Simulation summary

According to SevenNet-0 (machine-learned potential), Ac2HfN2Se2 in #139 has a unit cell volume of 297.5 Å³ and a number of atoms in the cell of 14.

At the r²SCAN level, LaNiSi2 in Cmmm shows a unit cell volume (16 atoms) of 289.6 Å³.

At the PET-OMat-S (machine-learned potential) level, dhcp Al in P63/mmc shows a unit cell volume (4 atoms) of 65.78 Å³ and a volume per atom of 16.44 Å³.

According to GGA-PBEsol, TaSiC2 in #186 has a unit cell volume (8 atoms) of 97.47 Å³.

According to HSE06, delta-lithium aluminate has a unit cell volume of 124.0 Å³ and a number of atoms in the cell of 16.

According to r²SCAN+rVV10, SiOTe in #36 has a unit cell volume (Z = 4) of 288.4 Å³.

According to GGA-PBEsol, CaAlSbO in #186 has a unit cell volume (8 atoms) of 170.0 Å³ and a volume per atom of 21.25 Å³.

According to OFR2, the palladium nickel silicide PdNiSi4 in #166 has a unit cell volume (hexagonal axes) of 260.7 Å³ and a number of atoms in the cell of 18.

According to LDA, Sn2TeSe6 in #162 has a unit cell volume (Z = 1) of 226.1 Å³ and a volume per atom of 25.12 Å³.

According to r²SCAN+D4, Bi3O2S2I in #104 has a unit cell volume (80 atoms) of 1830 Å³.

According to r²SCAN+U, VOClF in #46 has a unit cell volume of 269.8 Å³ and a number of formula units Z of 4.

According to r²SCAN, the calcium iron silicide CaFe2Si2 in #139 has a unit cell volume (10 atoms) of 158.0 Å³.

At the r²SCAN level, Cd2Sn2AsP3 in C2 shows a unit cell volume of 419.1 Å³, a number of formula units Z of 2 and a volume per atom of 26.19 Å³.

According to GGA-PBEsol, Ba4ZnO5 in I4 has a unit cell volume (Z = 2) of 380.2 Å³ and a volume per atom of 19.01 Å³.

According to r²SCAN+rVV10, C5H16ClN2O4PPd in #2 has a unit cell volume (Z = 2) of 555.0 Å³.

According to r²SCAN, HfPdGa2 intermetallic in #62 has a unit cell volume of 262.1 Å³ and a number of formula units Z of 4.